Computed values

Q: What does DFT-r2SCAN give for TcSi$_{24}$O$_{47}$ in P1, triclinic (remark: the magnetic order is undecided)?
A: The maximum atomic magnetic moment μ$_{max}$ is 1.90 μB, the saturation magnetization is 0.04 T and the energetic preference for ferromagnetism over the lowest-lying alternative ordering is 0.0 meV per magnetic atom.